DFT results

We ran r2SCAN on CsMgH2F (P4/mmm) and found that its unit cell volume (Z = 1) is 75.63 Å³.

When NiBr2 (P2_1/c, No. 14) is calculated with rVV10, the unit cell volume (6 atoms) is 145.1 Å³.

When SnPd2Mg (Fm-3m, No. 225) is calculated with PBE, the unit cell volume (16 atoms) is 275.0 Å³.

We ran r²SCAN+rVV10 on Ce2N2Te (C2/m) and found that its unit cell volume (20 atoms) is 408.2 Å³.

When KMg4P3 (P4/mmm) is calculated with LDA, the unit cell volume is 177.9 Å³ and the number of atoms in the cell is 8.

When TaMoW6 (Cmmm) is calculated with PBEsol, the unit cell volume is 253.2 Å³, the number of formula units Z is 2 and the volume per atom is 15.83 Å³.

When rhombohedral Bi2Te3 (R-3m) is calculated with rVV10, the unit cell volume (hexagonal axes) is 549.5 Å³, the number of atoms in the cell is 15 and the volume per atom is 36.63 Å³.

When RuHfSn2O6 (C2/m, No. 12) is calculated with PBEsol, the unit cell volume is 252.7 Å³ and the number of atoms in the cell is 20.

When Al7InP2As6 (Pm, No. 6) is calculated with PET-OMAD-S (machine-learned potential), the unit cell volume is 365.6 Å³ and the number of formula units Z is 1.

We ran rev-vdW-DF2 on Ti2Sn2SSe7 (P3m1, No. 156) and found that its unit cell volume (12 atoms) is 285.3 Å³.

When CdZnBe2Te4 (Pc, No. 7) is calculated with HSE06, the unit cell volume is 427.4 Å³ and the number of atoms in the cell is 16.

When ScAu3Cl6 (P312, No. 149) is calculated with r²SCAN+rVV10, the unit cell volume is 236.9 Å³ and the number of atoms in the cell is 10.

When PdRh3Ca2 (R-3m, No. 166) is calculated with r²SCAN+rVV10, the unit cell volume (hexagonal axes, 18 atoms) is 317.1 Å³.

When AlBNP (P-6m2, No. 187) is calculated with PBE+D3, the unit cell volume is 59.59 Å³ and the number of atoms in the cell is 4.

When ZnPt4Co (P4/mmm, No. 123) is calculated with PET-OMat-S (machine-learned potential), the unit cell volume (6 atoms) is 87.32 Å³.

We ran PBEsol on In3Na2Br4Cl (C2/m, No. 12) and found that its unit cell volume (Z = 2) is 601.2 Å³ and its volume per atom is 30.06 Å³.

When C4H2S4 (P1, No. 1) is calculated with rev-vdW-DF2, the unit cell volume (10 atoms) is 159.5 Å³.

When Re3MnLiO12 (Pm, No. 6) is calculated with PBE+U, the unit cell volume is 400.4 Å³ and the number of atoms in the cell is 17.

When Gd3Ni2Si2N3 (I4/mmm) is calculated with r2SCAN, the unit cell volume is 284.0 Å³ and the number of formula units Z is 2.

When Ti2LaBaO6 (Fm-3m, No. 225) is calculated with r²SCAN+U, the unit cell volume (40 atoms) is 501.2 Å³.

When Mo2CSi (Pmm2) is calculated with PBE, the unit cell volume (Z = 1) is 51.94 Å³.

We ran WC on AlGa2AsSb2 (P3m1, No. 156) and found that its unit cell volume is 161.3 Å³ and its number of atoms in the cell is 6.

We ran MACE-MPA-0 (machine-learned potential) on V5Ti (C2/m, No. 12) and found that its unit cell volume is 167.3 Å³ and its number of atoms in the cell is 12.

When V36Au12C25 (C2/m) is calculated with r2SCAN, the unit cell volume is 1650 Å³ and the number of formula units Z is 2.

When SnPbSeTe (R3m) is calculated with LDA, the unit cell volume (hexagonal axes) is 344.8 Å³, the number of formula units Z is 3 and the volume per atom is 28.74 Å³.

When SnHf3O8 (P2/m, No. 10) is calculated with r2SCAN, the unit cell volume is 148.2 Å³, the number of atoms in the cell is 12 and the volume per atom is 12.35 Å³.

We ran r2SCAN on Ba3Ge6O9N4 (P3, No. 143) and found that its unit cell volume (22 atoms) is 343.4 Å³.

We ran PBEsol on double perovskite ScCa2SbO6 and found that its unit cell volume (Z = 2) is 241.7 Å³.

When In2Ti4NO (P-3m1, No. 164) is calculated with r2SCAN, the unit cell volume is 114.2 Å³ and the number of formula units Z is 1.

We ran rev-vdW-DF2 on AuRbCl4 (C2/c, No. 15) and found that its unit cell volume is 687.8 Å³, its number of formula units Z is 4 and its volume per atom is 28.66 Å³.

When Al2NiFe (P4/mmm, No. 123) is calculated with r2SCAN, the unit cell volume (Z = 1) is 46.30 Å³ and the volume per atom is 11.58 Å³.

We ran r2SCAN on MoNbTi2 (Cmcm, No. 63) and found that its unit cell volume is 267.8 Å³, its number of formula units Z is 4 and its volume per atom is 16.74 Å³.